DFT results

When AlZnAu$_{6}$ (space group P$\bar{6}$m2) is calculated with DFT-r2SCAN (remark: elastically unstable), the theoretical density is 15.9 g/cm^3.
When HfLu$_{4}$Ba$_{4}$O$_{12}$ (space group P$\bar{3}$) is calculated with DFT-r2SCAN, the theoretical density is 8.12 g/cm^3, the signed distance to the hull of all other phases (positive above) is -11 meV atom⁻¹ and the crystal binding energy relative to isolated atoms is 6.68 eV atom⁻¹.
In the lab, BaMoO3 (cubic perovskite, Pm-3m) shows a density of 7.08 g/cm³ (theoretical density). We ran r²SCAN+U on BaMoO3 (space group P4/mmm) and found that its theoretical density is 6.89 g/cm^3.
When Hf$_{2}$NiO$_{6}$ (space group P4$_{2}$/mnm) is calculated with r²SCAN+U, the theoretical density is 8.42 g/cm^3.
We ran DFT-r2SCAN on amorphous Ni66B15P11Si8 (remark: a learned potential made the glass) and found that its density (d) is 7.466 g/cm^3, its mean coordination is 11.127, its avg. bond length is 2.386 Å and its formation energy E$_{f}$ is -0.301 eV atom⁻¹.
We ran DFT-PBEsol on In$_{3}$ZnCo$_{4}$Ir$_{4}$Hf$_{4}$ (space group P$\bar{4}$3m) and found that its theoretical density is 14.31 g/cm^3, its average nearest-neighbor distance ⟨d$_{NN}$⟩ is 2.689 Å, its lattice parameter along the a axis is 6.274 Å, its mean interatomic distance between indium and its 8 nearest neighbouring atoms is 2.735 Å and its mean interatomic distance between zinc and its 8 nearest neighbouring atoms is 2.665 Å.
When BaSrMgZnN (space group Pmm2) (2 + 2 superlattice) is calculated with DFT-r2SCAN, the theoretical density is 4.229 g/cm^3, the average nearest-neighbor distance ⟨d$_{NN}$⟩ is 2.620 Å, the lattice parameter along the a axis is 4.135 Å, the lattice parameter b is 5.598 Å, the unit cell dimension c is 11.15 Å and the mean interatomic distance between barium and its 2 nearest neighbouring atoms is 2.862 Å.
When SnLiP (space group P6$_{3}$mc) is calculated with DFT-r2SCAN, the theoretical density is 3.53 g/cm^3, the signed distance to the hull of all other phases (positive above) is 100 meV atom⁻¹ and the crystal binding energy relative to isolated atoms is 3.06 eV atom⁻¹.